Calculated properties

At the MN15-L level, MgSn$_{2}$S$_{3}$ (I4/mmm, no. 139) shows a calculated energy band gap of 0.7 eV.

At the r2SCAN+rVV10 level, PaS$_{3}$Tl (#148) shows a principal EFG component V$_{zz}$ at the Tl site of 1.81 ×10²¹ V/m², an asymmetry parameter of the electric field gradient at Tl of 0.00, a principal EFG component V$_{zz}$ at the Pa site of -3.79 ×10²¹ V/m², an asymmetry parameter of the electric field gradient at Pa of 0.00, a principal EFG component V$_{zz}$ at the S site of -1.45 ×10²¹ V/m² and an asymmetry parameter of the electric field gradient at S of 0.99.

According to r2SCAN+rVV10, LiAgGa$_{2}$Te$_{4}$ (I$\bar{4}$, no. 82) has a Te c-axis RMS displacement at 298 K of 0.131 angstrom and an rms vibrational amplitude of tellurium in a direction perpendicular to c at 298 K of 0.124 angstrom.

According to r²SCAN, MgAl$_{2}$GeC$_{3}$ (Pnma, no. 62) has a volume of 12 Å³/atom.

According to HSE06+D3(BJ), 1T-silicon ditelluride (P$\bar{3}$m1, no. 164) has a lowest optical phonon frequency at Γ (imaginary shown as negative) of 89.77 cm-1.

According to r²SCAN, Nb2O5 (P212121) (at 600 K) has a lattice thermal conductivity along the a axis within a single 100 nm grain of 1.8 W m-1 K-1, a κ$_{L}$ ∥ b (within one 100 nm grain) of 1.4 W m-1 K-1 and an intragrain lattice thermal conductivity along c for a grain size of 100 nm of 1.7 W m-1 K-1.

At the HSE level, MnCr$_{2}$Se$_{2}$S$_{2}$ (F$\bar{4}$3m, no. 216) shows a calculated smallest direct gap of 2.03 eV.

According to PBEsol+SOC, Ru$_{3}$PtNi$_{2}$ (P3m1, no. 156) has a calculated energy band gap of 0.0 eV.